Simulation summary

Q: What does DFT-r2SCAN give for Zr2Co3Ru (R-3m)?
A: The Curie transition temperature is 496 K, the TMF is 795 K, the paramagnetic Curie temperature θp is 795 K and the spin wave (SW) bandwidth WSW is 505 meV.

Task: estimate the DFT-r2SCAN result for ordered spinel LiFe5O8.
Answer: Curie transition temperature 929 K, TMF 1280 K, paramagnetic Curie temperature θp -1310 K, spin-wave stiffness coefficient 1190 meV Å² and exchange stiffness constant Aex 16 pJ/m
As measured, it has a Curie temperature of 903 K.

Task: estimate the DFT-r2SCAN result for intermetallic Ti2Mn2Sn (#65).
Answer: Curie transition temperature 905 K, TMF 1150 K, paramagnetic Curie temperature θp 1150 K and spin wave (SW) bandwidth WSW 449 meV

Task: estimate the r2SCAN+U result for Sr2CrO4 (strontium chromium oxide) (#33) (remark: Some of its fitted couplings may be false, so none of these values can be relied on).
Answer: Curie transition temperature 5.1 K, TMF 7.2 K, paramagnetic Curie temperature θp 7.2 K, spin wave (SW) bandwidth WSW 3.7 meV, spin-wave stiffness coefficient 7.9 meV Å² and exchange stiffness constant Aex 0.06 pJ/m

Task: estimate the r2SCAN+U result for Zn2V3O8 (zinc vanadium oxide) (#186).
Answer: Curie transition temperature 62 K, TMF 128 K, paramagnetic Curie temperature θp 128 K, spin wave (SW) bandwidth WSW 98 meV, spin-wave stiffness coefficient 73 meV Å² and exchange stiffness constant Aex 0.64 pJ/m

Task: estimate the r2SCAN+U result for Na3VP3O9N (#198).
Answer: Curie transition temperature 1.4 K, TMF 2.0 K, paramagnetic Curie temperature θp 2.0 K, spin wave (SW) bandwidth WSW 0.76 meV, spin-wave stiffness coefficient 2.9 meV Å² and exchange stiffness constant Aex 0.01 pJ/m

Q: What does DFT-r2SCAN give for Rh2SbO6 (P42/mnm)?
A: The Curie transition temperature is 89 K, the TMF is 154 K, the paramagnetic Curie temperature θp is 154 K and the spin wave (SW) bandwidth WSW is 394 meV.

Task: estimate the DFT-r2SCAN result for Sc6Sn2As (scandium tin arsenide) (#189).
Answer: Curie transition temperature 308 K, TMF 470 K, paramagnetic Curie temperature θp 464 K and spin wave (SW) bandwidth WSW 584 meV